Simulation summary

r2SCAN+rVV10 run on Cd4AsSe2Cl [Pm] finished: heavier-carrier mean m* = 0.45 mₑ
HSE06 hybrid DFT run on La3Te2I5 [P21/m] finished: calculated energy band gap = 1.75 eV